Q: What does DFT (r2SCAN) give for CuPd2Y2 (Immm)?
A: The 4d orbital population per Y atom (occupied states) is 2.0, the barycentre of the filled part of the Y 4d band referenced to the Fermi energy is -2.43 eV, the 4d orbital population per Pd atom (occupied states) is 9.3, the barycentre of the filled part of the Pd 4d band referenced to the Fermi energy is -3.65 eV, the 3d orbital population per Cu atom (occupied states) is 9.7 and the barycentre of the filled part of the Cu 3d band referenced to the Fermi energy is -2.70 eV.

Task: estimate the DFT (r2SCAN) result for C2HfNb2 (Immm).
Answer: density of states at the Fermi level with spin-orbit coupling 0.27 per eV per atom and cohesive energy including spin-orbit coupling 7.54 eV/atom